Task: estimate the r2SCAN meta-GGA result for Ti2Pd3Cu3 [R32].
Answer: wavelength (dip in reflectance) 520 nm and reflectance (dip in reflectance) 45 %

Q: What does r²SCAN+rVV10 with HSE06 band edges give for the Sc(0001)/ML SnO contact (remark: this method failed a lab check: a barrier's change between two contacts, against spectra)?
A: The electron barrier is 1.63 eV and the hole barrier is 2.36 eV.

Q: What does r2SCAN meta-GGA give for ordered LaNiSb0.5P0.5 [P-6m2]?
A: The states at the Fermi level per eV per atom of its element (La 5d) is 0.76, the states at the Fermi level per eV per atom of its element (La 4f) is 0.048, the states at the Fermi level per eV per atom of its element (Ni 3d) is 0.25, the states at the Fermi level per eV per atom of its element (Sb 5s) is 0.005, the states at the Fermi level per eV per atom of its element (Sb 5p) is 0.20 and the states at the Fermi level per eV per atom of its element (P 3p) is 0.096.

Task: estimate the r2SCAN meta-GGA result for anti-ThCr2Si2-type Er2BiO2.
Answer: mean Bader basin volume (Er) 14.7 Å³, mean Bader basin volume (Bi) 42.9 Å³ and mean Bader basin volume (O) 12.6 Å³